DFT results

ordered Hg0.5Zn0.5S [P-4m2] was studied in DFT-r2SCAN, where its average Hg vibrational frequency ωav equals 59 cm⁻¹, its average Zn vibrational frequency ωav equals 142 cm⁻¹ and its average S vibrational frequency ωav equals 255 cm⁻¹.